Computed values

Crystal  Space group  Functional  Result
Ca3Au3Sn  C2/m  r2SCAN  shortest Au–Sn bond length 2.70 Å; dNN(Au–Au) 2.80 Å; shortest Ca–Au bond length 3.11 Å
AgNiF3  Cmcm  r²SCAN+U  shortest Ni–F bond length 1.98 Å; shortest Ag–F bond length 2.52 Å
LiY₂AgTe₄  P2/m  r²SCAN+rVV10  shortest Ag–Te bond length 3.04 Å; shortest Li–Te bond length 3.04 Å; shortest Y–Te bond length 3.07 Å
SrMgAg₅  I-4m2  r2SCAN  shortest Mg–Ag bond length 2.74 Å; dNN(Ag–Ag) 2.81 Å; shortest Sr–Ag bond length 3.15 Å
La₃IrGa₃  C2/m  r2SCAN  shortest Ir–Ga bond length 2.57 Å; dNN(Ga–Ga) 2.60 Å; shortest La–Ir bond length 3.06 Å; shortest La–Ga bond length 3.16 Å
AgAu2PS4  I222  r²SCAN+rVV10  shortest P–S bond length 2.08 Å; shortest Au–S bond length 2.33 Å; shortest Ag–S bond length 2.61 Å
YMnCoB2  I-4m2  r2SCAN  shortest Co–B bond length 2.05 Å; shortest Mn–B bond length 2.05 Å; shortest Y–B bond length 2.86 Å
K₂Cu(CO₃)₂  Fdd2  r²SCAN+U  shortest C–O bond length 1.26 Å; shortest Cu–O bond length 1.94 Å; shortest K–O bond length 2.68 Å
La₄CBi₂  I4/mmm  r²SCAN+rVV10  shortest La–C bond length 2.57 Å; shortest La–Bi bond length 3.38 Å
BaCuF₆  P-1  r2SCAN  shortest Cu–F bond length 1.78 Å; shortest Ba–F bond length 2.73 Å
PtSe₂  Pbca  r²SCAN+rVV10  dNN(Se–Se) 2.42 Å; shortest Pt–Se bond length 2.43 Å
Bi₃B₅O₁₂  Pnma  r²SCAN+rVV10  shortest B–O bond length 1.35 Å; shortest Bi–O bond length 2.09 Å
NH4TlCl4  I41/a  r²SCAN+rVV10  shortest N–H bond length 1.03 Å; shortest H–Cl bond length 2.31 Å; shortest Tl–Cl bond length 2.46 Å
Sr₈SbP₄  C2/m  r²SCAN+rVV10  shortest Sr–P bond length 2.91 Å; shortest Sr–Sb bond length 3.34 Å
Sc2Rh5AgB2  P4/mbm  r2SCAN  shortest Rh–B bond length 2.16 Å; shortest Sc–B bond length 2.64 Å; shortest Rh–Ag bond length 2.69 Å
C₁₃H₁₄O₂  P2₁  r²SCAN+rVV10  shortest C–H bond length 1.08 Å; shortest C–O bond length 1.22 Å; dNN(C–C) 1.37 Å
Fe₅Ni₄Cu  P-1  r2SCAN  shortest Fe–Ni bond length 2.45 Å; dNN(Fe–Fe) 2.49 Å; shortest Ni–Cu bond length 2.49 Å
Sr₃Ca₅Co₄Fe₄O₂₄  P1  r²SCAN+U  shortest Co–O bond length 1.77 Å; shortest Fe–O bond length 1.83 Å; shortest Ca–O bond length 2.34 Å; shortest Sr–O bond length 2.45 Å
Ti₄IrSb₂  I4/mcm  r2SCAN  dNN(Ir–Ir) 2.54 Å; shortest Ti–Ir bond length 2.64 Å; shortest Ti–Sb bond length 2.83 Å
HoRhIn  P-62m  r2SCAN  shortest Rh–In bond length 2.73 Å; shortest Ho–Rh bond length 2.98 Å
Cu3TiO4  P21/c  r²SCAN+U  shortest Cu–O bond length 1.81 Å; shortest Ti–O bond length 1.92 Å
Hf₂WB₆  P6/mmm  r2SCAN  dNN(B–B) 1.76 Å; shortest W–B bond length 2.46 Å; shortest Hf–B bond length 2.48 Å
CeScCl₅  P2₁/m  r²SCAN+U  shortest Sc–Cl bond length 2.64 Å; shortest Ce–Cl bond length 2.85 Å
Cs₂Ag₂NpTe₄  C2/m  r²SCAN+rVV10  shortest Ag–Te bond length 2.81 Å; shortest Np–Te bond length 3.05 Å; shortest Cs–Te bond length 3.77 Å